compound	symmetry	functional	remark	ΔEf [eV per atom]
tetragonal PbSnF4	P4/nmm	hybrid DFT (HSE06)	-	-2.3
hexagonal KLiPt3	No. 187	DFT (PBE)	-	-0.1
MgTiSeCl3	P3m1	r²SCAN+U+rVV10	-	-1.8
orthorhombic SiPCl	No. 31	r²SCAN+rVV10	-	-0.7
orthorhombic CsNa2I3	No. 71	r²SCAN+rVV10	-	-1.5
cubic Sc2Ir6P	No. 225	DFT (r2SCAN)	-	-0.7
monoclinic Hf4CN3	No. 12	MS2	doubtful: it includes the strain energy of another functional's geometry	-1.7
YCo2B2	I4/mmm	DFT (PBE)	-	-0.6
trigonal KScW2O8	No. 164	DFT (r2SCAN)	-	-2.7
Lu2CCl2	P3m1	r²SCAN+rVV10	-	-1.8
C15 CaIr2	-	r²SCAN+rVV10	-	-0.5
orthorhombic Na2FeCl4	No. 55	r²SCAN+U+rVV10	-	-1.7
tetragonal Pd5TlAl2	No. 123	DFT (r2SCAN)	-	-0.7
tetragonal BiMgTaO6	No. 113	DFT (r2SCAN)	-	-2.2
Ba2LuOsO6	Fm-3m	DFT (r2SCAN)	-	-2.8
LiTlMoO4	R3	DFT (r2SCAN)	-	-2.0